First-principles data

Within r2SCAN+rVV10 with HSE06 band edges, a Mg(10-10) contact to Dy₂O₃(110) (remark: this method failed a lab check: a barrier's change between two metals on one substrate; 4f levels left out) is found to have a Schottky barrier height for electrons of 1.05 eV and a Schottky barrier height for holes of 4.44 eV.
rhombohedral MgHg₂Zn₄O₇ (R3m) was studied in MACE-MPA-0 (machine-learned potential), where its Voigt–Reuss–Hill shear modulus equals 28.56 GPa, its Young's modulus (Voigt–Reuss–Hill average) equals 78.46 GPa, its second-order elastic constant C11 equals 148.9 GPa, its second-order elastic constant C12 equals 75.04 GPa, its second-order elastic constant C13 equals 72.10 GPa and its second-order elastic constant C33 equals 203.6 GPa.
Within HSE06 with spin–orbit coupling, conduction-band electrons in monoclinic Mg₂CdSe₃ (Cc) is found to have a Seebeck coefficient at 600 K and a carrier concentration of 1e+18 cm⁻³ of -372 μV/K, a Seebeck coefficient at 600 K and a carrier concentration of 1e+19 cm⁻³ of -185 μV/K and a Seebeck coefficient at 600 K and a carrier concentration of 1e+20 cm⁻³ of -58 μV/K.
Within r2SCAN+rVV10, monoclinic SrTeO₃·H₂O (P2₁/c) is found to have a band-gap shift per unit pressure of 17.9 meV/GPa, a calculated volume deformation potential of the band gap aV of -0.74 eV, a calculated direct-gap volume deformation potential aV of -0.74 eV and a B of 41.5 GPa.